Computed values

compound; symmetry; functional; result
MgZnO2; Cm; SevenNet-l3i5 (machine-learned potential); "unit cell volume 295.9 Å³; number of atoms in the cell 24"
Mg3Zn2Cd3S8; Pm; PET-OMAD-S+D3(BJ) (machine-learned potential); volume of the conventional unit cell (16 atoms) 348.8 Å³
InBiS; C2/m; BEEF-vdW; cell volume (12 atoms) 405.2 Å³
V; Im-3m; MEAM (force field); "cell volume V 27.85 Å³; number of atoms in the cell 2; volume per atom 13.92 Å³"
Ca2SeS; R-3m; r²SCAN+rVV10; "volume of the unit cell (hexagonal axes) 291.0 Å³; number of formula units Z 3"
Zr6C2O3N; C2/m; DFT (r2SCAN); "volume of the unit cell (Z = 2) 299.5 Å³; volume per atom 12.48 Å³"
silica; P6322; r²SCAN+rVV10; "unit cell volume 184.4 Å³; number of formula units Z 4"
α-vanadium pentoxide; -; DFT-PBE; "conventional cell volume 201.2 Å³; number of formula units Z 2"
CdHgSe2; P-4m2; PBEsol+U; "volume of the conventional unit cell 227.3 Å³; number of formula units Z 2"
Sr3RhIn3Sn2; P-62m; DFT-PBEsol; "volume of the conventional unit cell (9 atoms) 240.2 Å³; volume per atom 26.69 Å³"
Cu24Ge7Te; Imm2; DFT (r2SCAN); "cell volume V 813.4 Å³; number of atoms in the cell 64"
MnScGaS4; Pnma; DFT (r2SCAN); cell volume V (28 atoms) 579.6 Å³
Co6Ga4SnGe3; C2; PET-OMat-S (machine-learned potential); volume of the conventional unit cell (28 atoms) 389.9 Å³
CsScS2; R3m; hybrid DFT (HSE06); unit cell volume (hexagonal axes, 12 atoms) 310.9 Å³
Al2O3; Pna21; r²SCAN+D3(BJ)-ATM; unit-cell volume (Z = 8) 357.0 Å³
Sr2NdSmMn4O12; Cm; DFT (r2SCAN); "unit cell volume 449.2 Å³; number of atoms in the cell 40; volume per atom 11.23 Å³"